When YRh4In [F-43m] is calculated with DFT-r2SCAN, the unit cell volume (Z = 4) is 406.8 Å³ and the volume per atom is 16.95 Å³. When rhombohedral bismuth telluride is calculated with r²SCAN+rVV10, the cell volume (hexagonal axes) is 525.9 Å³, the number of formula units Z is 3 and the volume per atom is 35.06 Å³. When In2B2PSb3 [P3m1] is calculated with DFT-PBEsol, the cell volume is 186.4 Å³ and the number of formula units Z is 1. When Hf3Nb3Pt2 [#25] is calculated with DFT-r2SCAN, the unit cell volume is 146.3 Å³ and the number of formula units Z is 1.